| Formula | Space group | Theory | Energy above the convex hull [meV per atom] | Cohesive energy per atom [eV/atom] | D(E_F) [per eV per atom] | γ_band [mJ/(mol K²)] | Calculated density [g/cm^3] | Formation energy per atom including spin-orbit coupling [eV/atom] |
|---|---|---|---|---|---|---|---|---|
| Pd₅HgS | P4/mmm | DFT (r2SCAN) | 0.0 | 3.66 | 0.33 | 5.53 | 11.44 | -0.251 |
| Pt₅Cu₄Ga | P4/mmm | DFT (r2SCAN) | 50 | 4.96 | 0.47 | 11.1 | 15.79 | -0.255 |